CuHf (space group P4/nmm); hybrid DFT (HSE06); lowest q = 0 optical phonon frequency ν$_{opt}$ (minus sign if imaginary) 123.6 cm⁻¹
AgCd$_3$F$_{12}$K$_4$ (space group Im$\bar{3}$m); DFT (r2SCAN); K 3p orbital occupancy per atom 6.0; centroid of the occupied K 3p PDOS (E$_{VBM}$ = 0) -12.48 eV; Ag 4d orbital occupancy per atom 9.3; centroid of the occupied Ag 4d PDOS (E$_{VBM}$ = 0) -2.87 eV; Cd 4d orbital occupancy per atom 9.9; centroid of the occupied Cd 4d PDOS (E$_{VBM}$ = 0) -6.38 eV
MoSi$_2$(001) contact on Bi$_2$Al$_4$O$_9$(100); r2SCAN+rVV10 with HSE06 band edges (remark: this method failed a lab check: a barrier's change between two metals on one substrate); electron barrier height 2.70 eV; hole barrier height 1.16 eV
CdTe$_3$Zn$_2$ (space group Cc); SevenNet-l3i5+D3(BJ) (machine-learned potential); bulk modulus 46 GPa
AgTi$_2$ (space group I4/mmm); OFR2; volume 17 Å³/atom
LiMgO$_4$Sb (space group Imma); DFT (r2SCAN); average net Bader charge per Li atom 0.91 e; average net Bader charge per Mg atom 1.75 e; average net Bader charge per Sb atom 2.98 e; average net Bader charge per O atom -1.41 e
C18H32CuN2O8P2 (space group P-1); r2SCAN+rVV10; m(N) 0.05 μB; m(Cu) 0.70 μB
Fd-3m La2Hf2O7(110) on F-43m ScNiSb(110); r2SCAN+rVV10; work of separation (WoS) 0.95 J/m²; shortest interatomic distance across the interface 2.00 angstrom; interface dipole barrier -1.32 eV